Computed values

compound, space group, method, result
Cs2 O2 Sn1, "P2_12_12_1, #19", r2SCAN+rVV10, electron mass parallel to the a-axis 0.94 mₑ; conduction-band effective mass along b 2.5 mₑ; electron m* (∥ c) 3.3 mₑ
C9H11FN2O3, "P-1, #2", r2SCAN+rVV10, effective mass m_n* for electrons 14° away from the c axis 0.95 mₑ; electron effective mass along a direction 5° from [100] 10 mₑ
Ce1 Te3 Y1, "Cmcm, #63", r2SCAN+rVV10, electron mass parallel to the a-axis 0.36 mₑ; electron m* (∥ c) 0.80 mₑ; conduction-band effective mass along b 0.94 mₑ
Cr2 F10 Xe1, "P-1, #2", r2SCAN+U+rVV10, electron mass parallel to the a-axis 48 mₑ
C7H8Br2, P-1, r2SCAN+rVV10, effective electron mass at 22° to the [1−1−1] direction 1.2 mₑ; effective electron mass at 5° to the [1−11] direction 16 mₑ; effective electron mass at 23° to the [110] direction 20 mₑ
potassium erbium bis(sulfate), "P2_1/c, #14", r²SCAN, electron effective mass at 8° from the normal to the ab plane 2.0 mₑ; electron effective mass along a direction 8° from [100] 4.4 mₑ; conduction-band effective mass along b 6.9 mₑ
As1 B1 Ba3 O3, "P6_3/mmc, #194", r²SCAN, electron effective mass in the ab plane 1.8 mₑ; electron m* (∥ c) 0.61 mₑ
Cl4 Cs2 F2 Pt1, "I4/mmm, #139", r2SCAN+rVV10, electron effective mass in the ab plane 0.60 mₑ
zinc pyroarsenate, "C2/m, #12", r²SCAN, effective mass m_n* for electrons 13° away from the c axis 0.31 mₑ; electron effective mass m* along a direction tilted 13° from the reciprocal axis a* 0.32 mₑ; conduction-band effective mass along b 0.33 mₑ
Cu2 O5 Se1, "C2/c, #15", r²SCAN, electron effective mass at 4° from the normal to the ab plane 1.2 mₑ; conduction-band effective mass along b 1.2 mₑ; electron effective mass along a direction 4° from [100] 3.1 mₑ
H10 Mg3 Rb4, "Cmce, #64", r²SCAN, electron mass parallel to the a-axis 0.57 mₑ; conduction-band effective mass along b 0.57 mₑ; electron m* (∥ c) 0.58 mₑ
As1 F6 Li1 Sn1, "P3, #143", r2SCAN+rVV10, electron effective mass in the ab plane 1.4 mₑ; electron m* (∥ c) 1.1 mₑ
LYBO, "P2_1/c, #14", r²SCAN, effective electron mass at 8° to the [10−1] direction 0.53 mₑ; effective electron mass at 3° to the [101] direction 0.78 mₑ; conduction-band effective mass along b 0.95 mₑ
Ti3W2O12, Pbcn, r²SCAN, electron m* (∥ c) 0.77 mₑ; conduction-band effective mass along b 0.86 mₑ; electron mass parallel to the a-axis 15 mₑ
Cd1 Pb2 S3, "Imm2, #44", r2SCAN+rVV10, conduction-band effective mass along b 0.14 mₑ; electron m* (∥ c) 0.33 mₑ; electron mass parallel to the a-axis 0.33 mₑ
Se4 Sn1 Y2, "C2/m, #12", r2SCAN+rVV10, electron effective mass m* along a direction tilted 13° from the reciprocal axis a* 0.40 mₑ; conduction-band effective mass along b 0.48 mₑ; effective mass m_n* for electrons 13° away from the c axis 0.70 mₑ